Simulation summary

| formula | symmetry | method | electric field gradient Vzz at Zn [×10²¹ V/m²] | asymmetry parameter η of the Zn EFG tensor | Zn NQCC (absolute value) [MHz] | highest Zn NQR frequency [MHz] |
|---|---|---|---|---|---|---|
| Ca2ZnP2 | Cmc2_1, No. 36 | r²SCAN | -3.15 | 0.94 | 9.31 | 2.49 |